Simulation summary

compound; space group; method; DOS within ~0.2 eV of EF [states/eV per atom]; G_Hill [GPa]; Hill Young's modulus EH [GPa]; VRH Poisson's ratio; speed of sound (longitudinal, polycrystalline) [km/s]; vt (polycrystal) [km/s]
Ti2WHfSi4; Pmm2, No. 25; PBEsol; 0.473; 73.66; 191.6; 0.300; 5.755; 3.074